First-principles data

[r²SCAN+U] Mg2NiO3 (P-3m1, trigonal), evaluated at temperature T = 600 K: frequency below which heat is carried (50%) = 135 cm-1, frequency below which heat is carried (90%) = 371 cm-1
[DFT (r2SCAN)] half-Heusler YNiSb, evaluated at temperature T = 300 K: frequency below which heat is carried (50%) = 98 cm-1, frequency below which heat is carried (90%) = 142 cm-1
[DFT (r2SCAN)] Mg6Se5S (C2/m), at 300 K: frequency below which heat is carried (50%) = 54 cm-1, frequency below which heat is carried (90%) = 132 cm-1
[DFT (r2SCAN)] ZnRu2O6 (P321), at 600 K: frequency below which heat is carried (50%) = 66 cm-1, frequency below which heat is carried (90%) = 197 cm-1
[DFT (r2SCAN)] Sr3HoRhO6 (R-3c, rhombohedral), evaluated at temperature T = 300 K: frequency below which heat is carried (50%) = 66 cm-1, frequency below which heat is carried (90%) = 162 cm-1
[DFT (r2SCAN)] rhombohedral aluminum carbide, evaluated at temperature T = 600 K: frequency below which heat is carried (50%) = 169 cm-1, frequency below which heat is carried (90%) = 405 cm-1
[DFT (r2SCAN)] Mg2NF (I41/amd), at 600 K: frequency below which heat is carried (50%) = 88 cm-1, frequency below which heat is carried (90%) = 339 cm-1
[DFT (r2SCAN)] BaVO3Cl (Pnma), at 600 K: frequency below which heat is carried (50%) = 140 cm-1, frequency below which heat is carried (90%) = 557 cm-1
[DFT (r2SCAN)] CaGa2Se2S2 (Cccm, orthorhombic), evaluated at temperature T = 300 K: frequency below which heat is carried (50%) = 55 cm-1, frequency below which heat is carried (90%) = 247 cm-1
[DFT (r2SCAN)] NaEr(PO4)F (C2/m), at 300 K: frequency below which heat is carried (50%) = 58 cm-1, frequency below which heat is carried (90%) = 218 cm-1
[r²SCAN+rVV10] CaSc2Te4 (P2/m), at 600 K: frequency below which heat is carried (50%) = 49 cm-1, frequency below which heat is carried (90%) = 112 cm-1
[DFT (r2SCAN)] KMgBO3 (P213, cubic), evaluated at temperature T = 300 K: frequency below which heat is carried (50%) = 63 cm-1, frequency below which heat is carried (90%) = 163 cm-1